Calculated properties

Formula	Space group	Functional	Result
CdCuO2	No. 160	WC	conventional cell volume (hexagonal axes) 161.9 Å³; number of atoms in the cell 12
SmCrTeO6	No. 163	r²SCAN+U	volume of the unit cell 229.3 Å³; number of atoms in the cell 18